DFT results

r²SCAN predicts that Ba₄Zn₃Ga (space group Pmm2, #25) has a resistivity–mean free path product along the worst axis of 108 ×10⁻¹⁶ Ω m².

r²SCAN gives YZr11 (space group P6/mmm) a resistivity–mean free path product along the worst axis of 21.0 ×10⁻¹⁶ Ω m².

r²SCAN predicts that ZrRhPd (space group Cm, #8) has a resistivity–mean free path product along the worst axis of 20.3 ×10⁻¹⁶ Ω m².

r²SCAN gives TaVNi (space group Imma, #74) a resistivity–mean free path product along the worst axis of 16.0 ×10⁻¹⁶ Ω m² and a transport spin polarization of -7 %.